{"formula": "C10H14CrN2NaO8", "sg": "C2/c, no. 15", "xc": "r²SCAN+rVV10", "bulk over shear modulus": 1.83, "longitudinal sound speed [km/s]": 4.38, "transverse sound speed [km/s]": 2.46, "mean sound speed [km/s]": 2.74, "Debye temperature [K]": 398, "minimum lattice thermal conductivity [W/(m K)]": 1.2}
{"formula": "MgMnTi2O6", "sg": "R3", "case": "(10-17) surface", "xc": "r2SCAN", "surface energy [J/m2]": 1.11}
{"formula": "Au2 In1 Y2", "sg": "P4/mbm, no. 127", "xc": "r2SCAN", "volume [Å³/atom]": 23.4}
{"formula": "bandylite (Cu[B(OH)4]Cl)", "xc": "r2SCAN", "net moment [μB/atom]": 0.00}
{"formula": "C26H28Cl2N4O2RuS2", "sg": "C2, no. 5", "xc": "r²SCAN+rVV10", "field gradient Vzz (Cl) [×10²¹ V/m²]": 33.9, "field gradient's asymmetry (Cl)": 0.10, "quadrupole coupling size (Cl) [MHz]": 67.0, "highest NQR line (Cl) [MHz]": 33.6}
{"formula": "S1 Sb4 Se1 Te4", "case": "freestanding sheet, uniaxially strained by +1% along a shortest lattice vector", "xc": "PBEsol", "hole mass (harmonic mean over directions) [m_e]": 0.305, "energy relative to the unstrained cell [meV/atom]": 0.519, "uniaxial stress, positive in tension [N/m]": 0.569}
{"formula": "La1 Pt1 Si2", "sg": "Cmcm, no. 63", "case": "neutral La vacancy defect (Vac_La), 32 atoms per supercell, pure elements as reference", "xc": "AM05", "remark": "doubtful: it includes the strain energy of another functional's geometry", "defect formation energy [eV]": 5.30}
{"formula": "4H-SiC", "case": "diffusion of Si-site Sb via Si vacancies, +1 charge state, unpaired electrons: 2", "xc": "r2SCAN", "migration barrier (within the (0 0 1) plane) [eV]": 5.91, "top of the highest hop in which the guest moves [eV]": 5.09, "upper bound on the migration barrier (in all three dimensions) [eV]": 6.49}
{"formula": "Li2 Mo1 O6 U1", "sg": "P1, no. 1", "xc": "r²SCAN+U shifted to the HSE06 gap", "refractive index at long wavelengths": 2.47, "electronic permittivity": 6.11, "refractive index at 589 nm": 3.16, "birefringence at long wavelengths": 0.155, "birefringence at 589 nm": 0.679, "onset of direct absorption at 1 per μm [eV]": 1.64}
{"formula": "Cu1 S2 V1", "sg": "P63/mmc, no. 194", "xc": "r²SCAN shifted to the HSE06 gap", "refractive index at long wavelengths": 4.04, "electronic permittivity": 16.3, "refractive index at 589 nm": 3.25, "birefringence at long wavelengths": 0.671, "birefringence at 589 nm": 1.033, "onset of direct absorption at 1 per μm [eV]": 0.62}
{"formula": "Ir1 Nd6 O12", "sg": "R-3, no. 148", "xc": "r²SCAN with the gap of HSE06, with independent particles", "film's extinction coefficient k at 365 nm": 0.97, "film's refractive index n at 365 nm": 2.16}
{"formula": "Ag1 Au1 Sn4", "sg": "I-4m2, no. 119", "xc": "r2SCAN", "states at the Fermi level [per eV per atom]": 0.44}